With PBE0, we obtain for the complex formed by the oxygen vacancy and a fluorine-on-oxygen substitution in theta-Al2O3 in #12 a transition level above valence band (+3/+1) of 3.20 eV, a transition level above valence band (+1/0) of 6.15 eV and a transition level above valence band (0/-1) of 6.32 eV. With DFT-r2SCAN, we obtain for Ba3Sr2Mg2 in #166 a net moment of 0.00 μB/atom. With r2SCAN with spin–orbit coupling, we obtain for electrons in Na2TeO4 in Pbcn a Seebeck coefficient at 300 K (doping 1e+18 per cm³) of -411 μV/K, a Seebeck coefficient at 300 K (doping 1e+19 per cm³) of -220 μV/K and a Seebeck coefficient at 300 K (doping 1e+20 per cm³) of -78 μV/K. With DFT-r2SCAN, we obtain for Hg2VO3(PO4) in Cm an electrons per atom (filled shells, O 2p) of 5.0 and a band centre from the valence band top (filled shells, O 2p) of -3.14 eV. Calculations on Rb3Bi2ScSe6 in #12 with r2SCAN+rVV10 yield a hole mass (along b) of 0.46 m_e, a hole mass (along a) of 0.54 m_e and a hole mass (normal to the ab plane) of 20 m_e. With r2SCAN+U, we obtain for KTlUI6 in P-31c a magnetisation of 0.052 T. Calculations on D019 Fe3Ga with DFT-PBEsol yield a lattice constant a of 5.094 Å, a lattice constant c of 4.113 Å, a density of 8.526 g/cm³, a mean distance to the nearest neighbour of 2.469 Å, a shortest distance from Ga to its first shell of neighbours of 2.548 Å and a longest distance from Ga to its first shell of neighbours of 2.563 Å. Calculations on the (110) surface of Ca2HfS4 in Cmmm (ending in half a plane of Ca over S, from the bulk band edges) with DFT-r2SCAN yield a surface electron affinity of 1.40 eV. Calculations on Re3P in #82 with DFT-PBEsol yield a lowest optical phonon at the zone centre (negative if imaginary) of -30.45 cm⁻¹. Calculations on LaYInSn in #38 with DFT-r2SCAN yield a colour CIELAB (L*) of 74, a colour CIELAB (a*) of -1, a colour CIELAB (b*) of 3 and a colour CIELAB (C*) of 3. Calculations on Aurivillius-phase BaBi2Nb2O9 with TASK yield a mean electron mass of 0.48 m_e. Calculations on BiAl(BO3)2 in #5 (at 300 kelvin) with DFT-r2SCAN yield a median speed (heat carriers) of 2.7 km/s. With r2SCAN+rVV10, we obtain for melt-quenched amorphous Ge0.31Sb0.22Se0.47 (remark: a learned potential made the glass) a harmonic heat capacity (500 K) of 0.284 J/(g K) and a harmonic heat capacity (600 K) of 0.285 J/(g K). Calculations on Zr3Te in #11 with DFT-r2SCAN yield an interband ε2 (3 eV) of 14 and an interband ε2 (5 eV) of 9.3. With r2SCAN+rVV10, we obtain for Ni2VSe3 in #11 an electrons per atom (filled shells, Ni 3d) of 8.8, a band centre from the Fermi level (filled shells, Ni 3d) of -2.13 eV, an electrons per atom (filled shells, V 3d) of 3.9, a band centre from the Fermi level (filled shells, V 3d) of -2.23 eV, an electrons per atom (filled shells, Se 4p) of 4.5 and a band centre from the Fermi level (filled shells, Se 4p) of -3.91 eV. Calculations on Sr2CaLaPt in P4/mmm with DFT-r2SCAN yield a permittivity at 633 nm (ε1) of -8.0 and a permittivity at 633 nm (ε2) of 8.5. With DFT-r2SCAN, we obtain for YZrZn2 in #123 a volume of 20.3 Å³/atom. Calculations on ordered BSe0.5S0.5 in #160 with HSE06+D3 yield a computed least direct gap of 4.04 eV, a computed band gap with spin-orbit coupling of 2.58 eV, a density of 3.86 g/cm³ and an energy above competing phases of 38 meV/atom. With DFT-r2SCAN, we obtain for K_i at the SiO2/Si(001) interface (abrupt interface model) (1.69×10¹⁴ atoms/cm²) (remark: a lone dopant may differ; an idealized interface; this method failed its lab check) a segregation energy (from the interior of Si) of -4.60 eV. Calculations on the (112) Fe2MnAl surface in #107 (outermost layer Fe2MnAl, subsurface Fe2MnAl) with DFT-r2SCAN yield a tensile surface stress averaged over directions of 1.2 N/m. Calculations on Cd5ZnSeS3Te2 in #8 ((010) biaxial strain, ε = -3%) with DFT-PBEsol yield a lowest optical phonon at the zone centre (negative if imaginary) of 29.33 cm⁻¹. Calculations on RhAuCuZn in #47 with SevenNet-l3i5 (machine-learned potential) yield a lowest optical phonon at the zone centre (negative if imaginary) of 77.13 cm⁻¹. With DFT-r2SCAN, we obtain for Y6Sn5 in #72 a states at Fermi level with spin-orbit coupling of 0.57 per eV per atom. With DFT-r2SCAN, we obtain for KNaBeGeCl6 in #146 ((0001) biaxial strain, ε = -2%) a volume of 27.7 Å³/atom. Calculations on MgPt5Zn2 in #139 with DFT-r2SCAN yield a resistivity times mean free path along worst axis of 27.8 ×10⁻¹⁶ Ω m². Calculations on a-Fe0.75Co0.05B0.1P0.1 with DFT-r2SCAN (remark: a learned potential made the glass) yield a density of 7.28 g/cm³. Calculations on the neutral bismuth vacancy (site 1 of 2) in Ca8AuBi5 in #82 (28-site supercell, all Δμ = 0 relative to the elemental phases) with optB86b-vdW (remark: doubtful: it includes the strain energy of another functional's geometry) yield a defect formation energy of 2.81 eV. Calculations on BaRuRhP2 in #119 with DFT-PBEsol (remark: without LO-TO splitting) yield a top optical phonon of 401 cm-1. With DFT-r2SCAN, we obtain for Mn2Pt9Ga in #123 a resistivity times mean free path along worst axis of 12.0 ×10⁻¹⁶ Ω m² and a spin polarisation of current of 9 %. Calculations on ZnBiS2I in #12 with DFT-HSE06 yield a lowest optical phonon at the zone centre (negative if imaginary) of -82.82 cm⁻¹. With DFT-HSE06, we obtain for Cd2GeSiAs3P in #1 a computed band gap of 1.26 eV. Calculations on BaCa6Bi2SiO6 in Cmcm with DFT-r2SCAN yield a density of 4.61 g/cm³, an energy above competing phases of 25 meV/atom and a cohesive energy of 5.15 eV/atom.